Cs2Te2Se in Cc, temperature: 300; Boltzmann equation in PET-MAD, on a structure that the potential relaxed and DFT didn't; MLIP-BTE average phonon linewidth normalized by frequency at room temperature: 6.38 %